Computed values

DFT-r2SCAN run on Pb2OSe in Pnma finished: formation energy per atom = -0.95 eV atom⁻¹
DFT-PBEsol run on trigonal Sn3Se2Te in P-3m1 finished: formation energy per atom = -0.39 eV atom⁻¹